{"compound": "Cm2O2(SO4)", "space_group": "C2/c, #15", "method": "DFT-r2SCAN", "total magnetic moment [μB per formula unit]": 0.00}
{"compound": "EuCmZrVO6", "space_group": "Cm, #8", "method": "r²SCAN+U", "total magnetic moment [μB per formula unit]": 2, "μ_0M_s [T]": 0.18, "spin polarisation P(EF) [%]": 100}
{"compound": "Cs2NaCmCl6", "space_group": "Fm-3m, #225", "method": "r²SCAN+rVV10", "total magnetic moment [μB per formula unit]": 7, "μ_0M_s [T]": 0.26}